Calculated properties

| compound | symmetry | functional | result |
|---|---|---|---|
| LaB₃N | I4/mmm | DFT (r2SCAN) | volume of the conventional unit cell 238.6 Å³; number of formula units Z 4 |
| Li4Zn4As3P | P-43m | PET-OMAD-S (machine-learned potential) | unit cell volume (12 atoms) 197.8 Å³ |
| V₂Cr₈Fe | C2/m | DFT (r2SCAN) | unit cell volume (Z = 2) 282.0 Å³; volume per atom 12.82 Å³ |
| BaPtSbH | P3m1 | DFT (PBEsol) | volume of the conventional unit cell 88.60 Å³; number of formula units Z 1 |
| Al₆AsN₅ | P31m | PET-OMAD-S (machine-learned potential) | volume of the conventional unit cell 143.7 Å³; number of formula units Z 1 |
| LaZnO₂ | C2/m | DFT (r2SCAN) | volume of the unit cell (16 atoms) 293.6 Å³ |
| KNaLi₁₂S₇ | P4/nmm | r2SCAN+rVV10 | unit-cell volume (42 atoms) 685.9 Å³; volume per atom 16.33 Å³ |
| TaIrO₄ | Cmmm | DFT (r2SCAN) | unit cell volume (12 atoms) 135.4 Å³ |